VC(110)/RuAl(110) interface by r2SCAN+rVV10 -> interlayer distance at the interface 1.61 Å
LiYF4(101)/Ni(111) interface by r2SCAN+rVV10 -> interlayer distance at the interface 2.10 Å
corundum-type In2O3(11−20)/Ni(001) interface by r2SCAN+rVV10 -> interlayer distance at the interface 1.29 Å
RuAl(110) on BeO(11−20) (wurtzite structure) by r2SCAN+rVV10 -> interlayer distance at the interface 2.07 Å
W2C(111)/Al(111) interface by r2SCAN+rVV10 -> interlayer distance at the interface 1.34 Å
CuPd(110) on CoSi2(110) (fluorite structure) by r2SCAN+rVV10 -> interlayer distance at the interface 1.99 Å
Li2CO3(001)/Pt3Sn(111) interface by r2SCAN+rVV10 -> interlayer distance at the interface 2.59 Å
Fe(110) on PbO(001) (litharge structure) by r2SCAN+rVV10 -> interlayer distance at the interface 2.52 Å
ZrSiO4(100)/Ir(001) interface by r2SCAN+rVV10 -> interlayer distance at the interface 1.92 Å
Sr2TiO4(001)/Mo(110) interface by r2SCAN+rVV10 -> interlayer distance at the interface 2.44 Å
zinc blende-type SiC(110)/K(110) interface by r2SCAN+rVV10 -> interlayer distance at the interface 2.26 Å
Cu2O(111)/CuAu(101) interface by r2SCAN+rVV10 -> interlayer distance at the interface 1.91 Å
Sn(100) on TiO2(101) (rutile structure) by r2SCAN+rVV10 -> interlayer distance at the interface 2.38 Å
Ga(010) on BeO(11−20) (wurtzite structure) by r2SCAN+rVV10 -> interlayer distance at the interface 2.72 Å